First-principles data

Compound  Space group  Functional  Remark  Result
TiSiC2  No. 115  PBEsol  -  conventional cell volume (Z = 1) 46.50 Å³
VIrRhCo  No. 10  PBEsol  -  unit cell volume 49.99 Å³; number of atoms in the cell 4
Ta2WO7  P2/c  r2SCAN+rVV10  -  volume of the unit cell (Z = 4) 459.6 Å³
Y5SiTe5  No. 12  MACE-MPA-0 (machine-learned potential)  -  unit-cell volume 689.6 Å³; number of formula units Z 2; volume per atom 31.35 Å³
CdInAlO4  No. 160  PBEsol  -  cell volume (hexagonal axes) 257.8 Å³; number of formula units Z 3
PoO2  Fm-3m  r2SCAN  -  conventional cell volume (Z = 4) 162.5 Å³
ZrPt4Hg2Au2  No. 44  r2SCAN  -  cell volume V 314.9 Å³; number of atoms in the cell 18; volume per atom 17.49 Å³
Be2Si2P3Sb  No. 5  PBEsol  -  volume of the conventional unit cell (16 atoms) 290.1 Å³; volume per atom 18.13 Å³
SbNiO3  No. 146  PBE  -  volume of the unit cell (hexagonal axes, 30 atoms) 359.4 Å³
VMoCu10  No. 12  r2SCAN  doubtful  unit cell volume (24 atoms) 296.0 Å³
zinc-blende tantalum monocarbide  -  MACE-MPA-0 (machine-learned potential)  -  unit cell volume 110.5 Å³; number of formula units Z 4
MnFeNi6  No. 123  PBEsol  -  unit cell volume (8 atoms) 85.84 Å³; volume per atom 10.73 Å³